Simulation summary

HgOsO4 (C2/c) was studied in r2SCAN+rVV10, where its E above hull equals 97 meV per atom, its crystal binding energy relative to isolated atoms equals 4.27 eV per atom, its DOS at the Fermi level equals 0.39 per eV per atom, its γ_band equals 5.46 mJ/(mol K²), its volumetric mass density equals 6.80 g cm⁻³ and its ΔH_f (incl. SOC) equals -0.806 eV per atom.
LiAcPt2Si2 (P-3m1) was studied in r2SCAN, where its E above hull equals 0.0 meV per atom, its crystal binding energy relative to isolated atoms equals 5.30 eV per atom, its DOS at the Fermi level equals 0.35 per eV per atom, its γ_band equals 4.92 mJ/(mol K²), its volumetric mass density equals 10.09 g cm⁻³ and its ΔH_f (incl. SOC) equals -0.979 eV per atom.
TmMn6Ga2Sn4 (P6/mmm) was studied in r2SCAN, where its E above hull equals 7 meV per atom, its DOS at the Fermi level equals 0.60 per eV per atom, its γ_band equals 18.3 mJ/(mol K²), its volumetric mass density equals 7.90 g cm⁻³ and its total moment (4f moments not included) equals 0.00 μB per formula unit.
Within r2SCAN, FeCo4Ga3 (R-3m) is found to have an E above hull of 23 meV per atom, a crystal binding energy relative to isolated atoms of 4.21 eV per atom, a DOS at the Fermi level of 0.58 per eV per atom, a γ_band of 10.96 mJ/(mol K²) and a volumetric mass density of 8.92 g cm⁻³.
ScTiAl2 (P4/mmm) was studied in r2SCAN, where its E above hull equals 24 meV per atom, its crystal binding energy relative to isolated atoms equals 4.41 eV per atom, its DOS at the Fermi level equals 0.47 per eV per atom, its γ_band equals 4.48 mJ/(mol K²) and its volumetric mass density equals 3.41 g cm⁻³.
Pd5Bi (C2/m) was studied in r2SCAN, where its E above hull equals 0.0 meV per atom, its crystal binding energy relative to isolated atoms equals 3.99 eV per atom, its DOS at the Fermi level equals 0.44 per eV per atom, its γ_band equals 6.30 mJ/(mol K²), its volumetric mass density equals 12.52 g cm⁻³ and its ΔH_f (incl. SOC) equals -0.154 eV per atom.
Hf2ZrC2 (R-3m) was studied in r2SCAN, where its E above hull equals 42 meV per atom, its crystal binding energy relative to isolated atoms equals 7.60 eV per atom, its DOS at the Fermi level equals 0.49 per eV per atom, its γ_band equals 5.80 mJ/(mol K²), its volumetric mass density equals 10.31 g cm⁻³ and its ΔH_f (incl. SOC) equals -0.875 eV per atom.
Within r2SCAN, CaMg11Pd (C2/m) is found to have an E above hull of 25 meV per atom, a crystal binding energy relative to isolated atoms of 2.06 eV per atom, a DOS at the Fermi level of 0.54 per eV per atom, a γ_band of 16.5 mJ/(mol K²) and a volumetric mass density of 2.32 g cm⁻³.
LiMgGe (Pmmn) was studied in r2SCAN, where its E above hull equals 29 meV per atom, its crystal binding energy relative to isolated atoms equals 2.72 eV per atom, its DOS at the Fermi level equals 0.14 per eV per atom, its γ_band equals 0.99 mJ/(mol K²) and its volumetric mass density equals 3.31 g cm⁻³.
Within r2SCAN, Ba3Cu2Ga4 (P-6m2) is found to have an E above hull of 63 meV per atom, a crystal binding energy relative to isolated atoms of 3.16 eV per atom, a DOS at the Fermi level of 0.58 per eV per atom, a γ_band of 12.33 mJ/(mol K²) and a volumetric mass density of 5.50 g cm⁻³.
Within r2SCAN, Ti10AlSb5 (I422) is found to have an E above hull of 0.0 meV per atom, a crystal binding energy relative to isolated atoms of 4.52 eV per atom, a DOS at the Fermi level of 0.90 per eV per atom, a γ_band of 33.9 mJ/(mol K²), a volumetric mass density of 6.37 g cm⁻³ and a ΔH_f (incl. SOC) of -0.575 eV per atom.
Zr5Cu3 (P4/mmm) was studied in r2SCAN, where its E above hull equals 21 meV per atom, its crystal binding energy relative to isolated atoms equals 5.13 eV per atom, its DOS at the Fermi level equals 0.60 per eV per atom, its γ_band equals 11.36 mJ/(mol K²) and its volumetric mass density equals 7.13 g cm⁻³.